First-principles data

PBE+rVV10L run on alpha-MoB2 (P6/mmm), on the lattice of NbB2 finished: resistivity times mean free path, ρλ (in the basal plane) = 5.891 10⁻¹⁶ Ω m², resistivity times mean free path, ρλ (along c) = 4.546 10⁻¹⁶ Ω m²